Calculated properties

- Mg3Ag2Zn4 (C2/m, monoclinic): r²SCAN average volume of magnesium atoms by Bader partitioning 7.0 Å^3, average volume of silver atoms by Bader partitioning 25.6 Å^3, average volume of zinc atoms by Bader partitioning 20.6 Å^3
- LaCo6Ge6 (P6/mmm, hexagonal): r²SCAN average volume of lanthanum atoms by Bader partitioning 17.9 Å^3, average volume of cobalt atoms by Bader partitioning 11.9 Å^3, average volume of germanium atoms by Bader partitioning 15.4 Å^3
- V6Sn2C (P-62m, hexagonal): r²SCAN average volume of vanadium atoms by Bader partitioning 11.9 Å^3, average volume of tin atoms by Bader partitioning 23.8 Å^3, average volume of carbon atoms by Bader partitioning 11.0 Å^3
- SrZn4 (Cmcm, orthorhombic): r²SCAN average volume of strontium atoms by Bader partitioning 19.3 Å^3, average volume of zinc atoms by Bader partitioning 20.2 Å^3